{"formula": "HgCd₃Te₄", "sg": "P4̄3m", "xc": "a fit to the RPA's screening (on r2SCAN's bands)", "reciprocal screening length [Å⁻¹]": 1.12}
{"formula": "Cu₆Zn₃Sn₃Se₄S₈", "sg": "Cm", "xc": "a fit to the RPA's screening (on r2SCAN's bands)", "reciprocal screening length [Å⁻¹]": 1.23}
{"formula": "GaAlO₃", "sg": "Pna2₁", "xc": "a fit to the RPA's screening (on r2SCAN's bands)", "reciprocal screening length [Å⁻¹]": 1.46}
{"formula": "BeZn₂Si₃As₆", "sg": "Pna2₁", "xc": "a fit to the RPA's screening (on r2SCAN's bands)", "reciprocal screening length [Å⁻¹]": 1.22}